Calculated properties

When Lu2ZnSe4 (space group Fd-3m, cubic) is calculated with r2SCAN+rVV10 shifted to the HSE06 gap, the α at 589 nm (direct transitions only) is 0.50 per μm and the limiting efficiency of a 0.5-micrometre-thick solar cell based on the direct absorption spectrum is 16.4 %.

We ran r2SCAN shifted to the HSE06 gap on rock salt cadmium sulfide (space group Fm-3m, cubic) and found that its α at 589 nm (direct transitions only) is 0.00 per μm and its limiting efficiency of a 0.5-micrometre-thick solar cell based on the direct absorption spectrum is 2.4 %.

We ran r2SCAN shifted to the HSE06 gap on Ra2InSbO6 (space group Fm-3m, cubic) and found that its α at 589 nm (direct transitions only) is 0.00 per μm and its limiting efficiency of a 0.5-micrometre-thick solar cell based on the direct absorption spectrum is 10.6 %.

We ran r2SCAN shifted to the HSE06 gap + SOC on BaCaAgBi (space group F-43m) and found that its α at 589 nm (direct transitions only) is 48 per μm and its limiting efficiency of a 0.5-micrometre-thick solar cell based on the direct absorption spectrum is 0.3 %.

We ran r2SCAN shifted to the HSE06 gap on half-Heusler ZrIrAs and found that its α at 589 nm (direct transitions only) is 7.9 per μm and its limiting efficiency of a 0.5-micrometre-thick solar cell based on the direct absorption spectrum is 29.9 %.

When Ag3InTiSe4 (space group P-43m, cubic) is calculated with r2SCAN+rVV10 shifted to the HSE06 gap, the α at 589 nm (direct transitions only) is 0.00 per μm and the limiting efficiency of a 0.5-micrometre-thick solar cell based on the direct absorption spectrum is 11.7 %.

When half-Heusler TiPtSn (space group F-43m) is calculated with r2SCAN shifted to the HSE06 gap, the α at 589 nm (direct transitions only) is 0.00 per μm and the limiting efficiency of a 0.5-micrometre-thick solar cell based on the direct absorption spectrum is 9.9 %.

We ran r2SCAN shifted to the HSE06 gap + SOC on YBiOSe2 (space group P4/nmm, tetragonal) and found that its α at 589 nm (direct transitions only) is 59 per μm and its limiting efficiency of a 0.5-micrometre-thick solar cell based on the direct absorption spectrum is 11.6 %.

We ran r2SCAN shifted to the HSE06 gap on MnRh5Se8 (space group F-43m, cubic) and found that its α at 589 nm (direct transitions only) is 37 per μm and its limiting efficiency of a 0.5-micrometre-thick solar cell based on the direct absorption spectrum is 16.7 %.

We ran r2SCAN shifted to the HSE06 gap + SOC on CsCl-type TlBr (space group Pm-3m) and found that its α at 589 nm (direct transitions only) is 0.00 per μm and its limiting efficiency of a 0.5-micrometre-thick solar cell based on the direct absorption spectrum is 11.6 %.